V2B3 (space group Cmcm) / PET-OMat-S (machine-learned potential) / cell volume: 167.0 Å³ / number of atoms in the cell: 20
Hf<sub>5</sub>Ru<sub>11</sub>B<sub>4</sub> (space group P4/m, #83) / DFT-r2SCAN / cell volume (Z = 1): 272.4 Å³ / volume per atom: 13.62 Å³
chalcopyrite Ga<sub>2</sub>AsP (space group I-42d, #122) / DFT-HSE06 / cell volume: 345.9 Å³ / number of formula units Z: 4 / volume per atom: 21.62 Å³
MgRh<sub>2</sub>In (space group Fm-3m, #225) / DFT-r2SCAN / cell volume: 249.2 Å³ / number of formula units Z: 4
CdCu2O3 (space group Pmmn) / DFT-r2SCAN / cell volume: 141.5 Å³ / number of formula units Z: 2 / volume per atom: 11.79 Å³
La<sub>4</sub>Zn<sub>3</sub>Ga (space group R-3m, #166) / HSEsol+SOC / cell volume (hexagonal axes): 622.3 Å³ / number of formula units Z: 3
ZrHfGe<sub>2</sub>Sb<sub>2</sub> (space group P4mm, #99) / DFT-HSE06 / cell volume: 124.5 Å³ / number of formula units Z: 1
MgGa6Al (space group P4/mmm) / HSEsol / cell volume (Z = 1): 138.6 Å³
corundum-type Mg<sub>4</sub>Ta<sub>2</sub>O<sub>9</sub> (space group P-3c1, #165) / DFT-r2SCAN / cell volume (Z = 2): 323.1 Å³ / volume per atom: 10.77 Å³
CsKSn2O3 (space group R-3m) / DFT-PBE / cell volume (hexagonal axes): 524.4 Å³ / number of formula units Z: 3
Mg<sub>2</sub>TaN<sub>3</sub> (space group Immm, #71) / B3LYP / cell volume (12 atoms): 125.4 Å³
Os<sub>2</sub>OCl<sub>8</sub> (space group P-1, #2) / r2SCAN+rVV10 / cell volume: 252.9 Å³ / number of atoms in the cell: 11
SrZnPbAs<sub>2</sub> (space group R-3m, #166) / rev-vdW-DF2 / cell volume (hexagonal axes, 30 atoms): 792.0 Å³
Cs<sub>2</sub>TeBrClF<sub>4</sub> (space group C2/c, #15) / DFT-r2SCAN / cell volume (72 atoms): 2021 Å³
Ba<sub>3</sub>SrGe<sub>2</sub>S<sub>8</sub> (space group Pm, #6) / DFT-PBEsol / cell volume: 366.8 Å³ / number of formula units Z: 1
Sr2Ir2GaSi (space group P4mm) / PET-OMat-S (machine-learned potential) / cell volume: 141.3 Å³ / number of atoms in the cell: 6
Ni<sub>2</sub>AuCuIn<sub>8</sub> (space group P422, #89) / DFT-r2SCAN / cell volume: 234.4 Å³ / number of formula units Z: 1 / volume per atom: 19.53 Å³
KLi5Nb6O12 (space group R-3m) / DFT-r2SCAN / cell volume (hexagonal axes, Z = 3): 722.9 Å³ / volume per atom: 10.04 Å³
LaInS2 (space group Pmma) / DFT-PBEsol / cell volume: 191.9 Å³ / number of formula units Z: 2
Na<sub>2</sub>O (space group Pn-3m, #224) / DFT-PBE / cell volume (6 atoms): 129.5 Å³
SrGeS<sub>2</sub> (space group R-3m, #166) / DFT-PBEsol / cell volume (hexagonal axes, 12 atoms): 276.8 Å³
Cu<sub>3</sub>Br<sub>2</sub>I (space group I4/mmm, #139) / DFT-PBEsol / cell volume (Z = 2): 235.1 Å³
BaMgTe<sub>2</sub> (space group P4/mmm, #123) / DFT (LDA) / cell volume (4 atoms): 138.0 Å³ / volume per atom: 34.51 Å³
K<sub>3</sub>La<sub>4</sub>InSe<sub>8</sub> (space group R-3m, #166) / r2SCAN+rVV10 / cell volume (hexagonal axes, Z = 3): 1520 Å³ / volume per atom: 31.67 Å³